r2SCAN+rVV10 predicts that BiFeTa [F4̄3m, cubic] (spin polarization neglected) has a formation enthalpy of 0.24 eV atom⁻¹.
r2SCAN+rVV10 gives CuAgSb₂S₄ [Pmn2₁, orthorhombic] a formation enthalpy of -0.28 eV atom⁻¹.